Simulation summary

Crystal & Symmetry & Method & Result \\
\hline
AgGeTe3 & Cc & r2SCAN+rVV10 & electron effective mass along an axis tilted 17 degrees from [101] 0.39 mₑ; electron effective mass along an axis tilted 17 degrees from [10−1] 0.80 mₑ; effective electron mass in the b direction 0.92 mₑ \\
HgKP3O9 & P2_12_12_1 & r2SCAN & a-axis electron effective mass 0.67 mₑ; effective electron mass in the b direction 0.98 mₑ; electron effective mass along [001] 1.1 mₑ \\
Li3BiMnO6 & C2 & r2SCAN+U & effective electron mass in the b direction 0.89 mₑ; a-axis electron effective mass 1.1 mₑ; effective mass of electrons along the ab-plane normal 4.9 mₑ \\
TiK2Br4Cl2 & C2/m & r2SCAN+rVV10 & effective electron mass in the b direction 1.6 mₑ; electron effective mass along [001] 2.3 mₑ; effective mass of electrons normal to the (100) plane 41 mₑ \\
Tl2OsCl6 & C2/m & r2SCAN+rVV10 & electron effective mass in a direction tilted 27 degrees from the perpendicular to the ab plane 3.0 mₑ; effective mass of electrons in the [10−1] direction 3.0 mₑ; effective electron mass in the b direction 8.2 mₑ \\
OsRb2Cl5F & I4mm & r2SCAN+rVV10 & conduction-band effective mass parallel to the ab plane 27 mₑ; electron effective mass along [001] 45 mₑ \\
C6H20CuN10 & P-1 & r2SCAN+rVV10 & effective mass of electrons in the [011] direction 9.1 mₑ; electron effective mass along an axis tilted 22 degrees from [101] 34 mₑ \\
La2CrN4 & Pnma & r2SCAN & a-axis electron effective mass 0.92 mₑ; electron effective mass along [001] 1.7 mₑ; effective electron mass in the b direction 2.1 mₑ \\
Ba3Ti2O7 & Fmm2 & r2SCAN & electron effective mass along [001] 0.69 mₑ; a-axis electron effective mass 1.1 mₑ \\
OsCrPbO6 & P312 & r2SCAN & conduction-band effective mass parallel to the ab plane 0.76 mₑ; electron effective mass along [001] 4.1 mₑ \\
Ba8Cr3N8 & C2/m & r2SCAN & electron effective mass along an axis tilted 21 degrees from [101] 1.7 mₑ; effective electron mass in the b direction 4.4 mₑ; electron effective mass along an axis tilted 27 degrees from [10−1] 17 mₑ \\
NaRbCN2 & P2/c & r2SCAN & electron effective mass along an axis tilted 7 degrees from [10−1] 0.62 mₑ; electron effective mass along an axis tilted 15 degrees from [101] 0.68 mₑ; effective electron mass in the b direction 0.74 mₑ \\
VPbTlBr6 & P312 & r2SCAN+U+rVV10 & conduction-band effective mass parallel to the ab plane 8.1 mₑ; electron effective mass along [001] 3.0 mₑ \\
Pb2Rb2Se2S & C2/m & r2SCAN+rVV10 & electron effective mass along [001] 0.24 mₑ; effective mass of electrons normal to the (100) plane 1.1 mₑ; effective electron mass in the b direction 1.3 mₑ \\
ThCdRb2O4 & P2/m & r2SCAN & effective electron mass in the b direction 0.34 mₑ; effective mass of electrons at an angle of 6° to the crystallographic a axis 0.37 mₑ; electron effective mass in a direction tilted 6 degrees from the perpendicular to the ab plane 0.45 mₑ \\
InLaGeS4 & P2_1 & r2SCAN+rVV10 & effective electron mass in the b direction 0.72 mₑ; effective mass of electrons at an angle of 16° to the crystallographic a axis 0.86 mₑ; electron effective mass in a direction tilted 16 degrees from the perpendicular to the ab plane 1.6 mₑ \\
VCs2Se2S & C2/m & r2SCAN+rVV10 & electron effective mass in a direction tilted 22 degrees from the perpendicular to the ab plane 2.0 mₑ; effective mass of electrons in the [10−1] direction 4.6 mₑ; effective electron mass in the b direction 12 mₑ \\
SmCoO3 & Pnma & r2SCAN+U & electron effective mass along [001] 0.95 mₑ; a-axis electron effective mass 1.0 mₑ; effective electron mass in the b direction 1.7 mₑ \\
CsCrTe2O8 & P-3 & r2SCAN & conduction-band effective mass parallel to the ab plane 0.59 mₑ; electron effective mass along [001] 1.1 mₑ \\
PuCaRbBr6 & P-31c & r2SCAN+rVV10 & conduction-band effective mass parallel to the ab plane 46 mₑ \\
Cs2Pu2O7 & C2/m & r2SCAN & effective electron mass in the b direction 3.6 mₑ \\
NbNaSeS & P6_3mc & r2SCAN & conduction-band effective mass parallel to the ab plane 0.80 mₑ; electron effective mass along [001] 0.45 mₑ \\
C6H4N2O10Zn & C2/c & r2SCAN+rVV10 & effective mass mn* for electrons 3° away from the c axis 16 mₑ; effective electron mass in the b direction 22 mₑ \\
UNaI4Br2 & C2 & r2SCAN+U & effective mass of electrons at an angle of 2° to the crystallographic a axis 5.5 mₑ; electron effective mass in a direction tilted 2 degrees from the perpendicular to the ab plane 29 mₑ; effective electron mass in the b direction 37 mₑ \\